First-principles data

PBEsol with spin–orbit coupling predicts that tetragonal Si₂W (space group I4/mmm) has a maximum phonon energy of 57 meV.
r2SCAN predicts that Ag₂Si₂Sm (space group I4/mmm) has a maximum phonon energy of 58 meV.
r2SCAN gives Pd₄Y₃ (space group R3̄) a maximum phonon energy of 22 meV.
r2SCAN gives GeN₂Ti₃ (space group P6₃/mmc) a maximum phonon energy of 72 meV.
r2SCAN gives PdRh₂Sn₃Y₃ (space group P6̄2m) a maximum phonon energy of 24 meV.
r2SCAN gives NdRuSi₂ (space group P2₁/m) a maximum phonon energy of 58 meV.
PBEsol on HSE06 bands predicts that holes in zircon-type O₄ScV has a maximum phonon energy of 122 meV.
r2SCAN predicts that KAu5 (space group P6/mmm) has a maximum phonon energy of 23 meV.